| Compound | Symmetry | Case | Method | Result |
|---|---|---|---|---|
| Cd4TeSe3 | R3m | - | r2SCAN+rVV10 | m_h (∥ ab) 0.52 m₀ |
| Hf3VS2Se6 | Cm | 2D sheet, 2 layers | r2SCAN+D3(BJ) | total magnetic moment per atom 0.09 μB per atom |
| AlVF6 | R-3 | - | r2SCAN+U | average Bader charge of Al 2.65 e; average Bader charge of V 2.19 e; average Bader charge of F -0.81 e |
| Yb2Pd(BO3)2 | P-1 | - | DFT (r2SCAN) | magnitude of the spin contribution to the ytterbium magnetic moment in the presence of SOC 0.37 μB; magnitude of the spin contribution to the palladium magnetic moment in the presence of SOC 0.69 μB |
| cesium trivanadate | P2_1/m | electrons as charge carriers | HSE06 with spin–orbit coupling | Seebeck coefficient (1e+18 cm⁻³ doping, 900 K) -730 μV/K; Seebeck coefficient (1e+19 cm⁻³ doping, 900 K) -531 μV/K; Seebeck coefficient (1e+20 cm⁻³ doping, 900 K) -333 μV/K; Seebeck coefficient (1e+21 cm⁻³ doping, 900 K) -136 μV/K |
| CuRh2Te4 | Fd-3m | - | DFT (r2SCAN) | V/N 23.9 Å3/atom |
| AgHfF7 | P2_1 | - | r2SCAN+rVV10 | D_calc 6.10 g/cm³; energy relative to competing phases 99 meV/atom; E_coh per atom 4.50 eV/atom |
| LaYTi2O6 | Pmc2_1 | - | r2SCAN+U | elastic modulus c11 241 GPa; elastic modulus c12 121 GPa; elastic modulus c13 151 GPa; elastic modulus c22 283 GPa; elastic modulus c23 151 GPa; elastic modulus c33 232 GPa |